First-principles data

| Formula | Symmetry | Case | Theory | Remark | Result |
|---|---|---|---|---|---|
| La6Sb2Se3S | C2/m | - | r2SCAN+rVV10 | - | interband part of Im ε(ω) at a photon energy of 0.5 eV 36; interband part of Im ε(ω) at a photon energy of 0.75 eV 9.2; interband part of Im ε(ω) at a photon energy of 1 eV 3.7; interband part of Im ε(ω) at a photon energy of 1.25 eV 2.1; interband part of Im ε(ω) at a photon energy of 1.5 eV 1.7; interband part of Im ε(ω) at a photon energy of 2 eV 3.6 |
| LaRuAl4Ge2 | P4/mmm | - | DFT-r2SCAN | - | free-carrier plasma frequency 3.05 eV; √⟨v_F²⟩ 4.97 ×10⁵ m/s; ρ0 × λ 28.4 ×10⁻¹⁶ Ω m²; minimum plasma frequency 2.27 eV; maximum plasma frequency 3.37 eV; electrical resistivity times electron mean free path (ρ·λ) for transport along the best axis 23.9 ×10⁻¹⁶ Ω m² |
| Y2Se3 | No. 70 | - | DFT-HSE06 | - | calculated Eg^dir 2.11 eV; bandgap calculated with spin–orbit coupling (SOC) 1.93 eV; calculated direct gap Eg,dir with spin-orbit coupling included 1.96 eV |
| SnHf2 (11-20) surface | No. 194 | - | DFT-r2SCAN | - | workfunction 4.15 eV |
| TaHfS3Te | No. 156 | - | MS-PBEl | doubtful: it includes the strain energy of another functional's geometry | heat of formation -0.98 eV/atom |
| La2Ag2Al3 | C2/m | - | DFT-r2SCAN | - | occupation n_5d per La atom 2.3; centroid of the occupied La 5d PDOS (EF = 0) -1.85 eV; occupation n_4f per La atom 0.1; centroid of the occupied La 4f PDOS (EF = 0) -1.49 eV; occupation n_4d per Ag atom 9.7; centroid of the occupied Ag 4d PDOS (EF = 0) -5.29 eV |
| LiAgNaSb | No. 186 | under biaxial strain of -1% in the (0001) plane | PBEsol0 | - | calculated minimum direct band gap 0.991 eV; E_strained − E_unstrained 1.538 meV atom⁻¹; average in-plane normal stress (+ tensile, − compressive) -1.001 GPa |
| InSe3 | No. 1 | - | DFT-r2SCAN | - | total magnetic moment per atom 0.00 μ_B/atom |
| C4H5EuN2O7S | No. 14 | - | r2SCAN+rVV10 | - | average net Bader charge per Eu atom 2.22 e; average net Bader charge per C atom 0.93 e; average net Bader charge per O atom -1.36 e; average net Bader charge per N atom -1.33 e; average net Bader charge per H atom 0.42 e; average net Bader charge per S atom 4.09 e |
| scheelite HfGeO4 | - | Cu_i | the study of a defect (r2SCAN, against HSE06's band edges) | - | defect formation energy at mid-gap under the most favorable growth conditions 4.05 eV; E_f(Cu_i) at EF = E_VBM + Eg/2 with μ_Cu at its elemental value 4.05 eV |
| Li3Mn2ScSe6 | C2/m | - | DFT-r2SCAN | - | total magnetic moment per atom 0.67 μ_B/atom |
| ZnRu2Y3 | No. 123 | - | DFT-r2SCAN | - | heat of formation -0.40 eV/atom |
| NaP | No. 19 | O_P, on the 4a site, fractional coordinates 0.15, 0.18, 0.12 | r2SCAN with HSE06 band edges | - | transition level ε(0/-) measured from the VBM 0.83 eV; transition level ε(0/-) measured down from the CBM 0.72 eV |
| MoVTaZrS8 | No. 25 | - | DFT-r2SCAN | - | total magnetic moment per atom 0.09 μ_B/atom |
| Pb3SnIr2 | No. 224 | [001]–[110] shear strain: +3% | DFT-PBEsol | - | E_strained − E_unstrained 0.775 meV atom⁻¹; shearing stress (τ) 0.350 GPa |
| FeHf2Si | No. 63 | - | DFT-r2SCAN | - | magnetic moment at the Fe site 1.40 μ_B |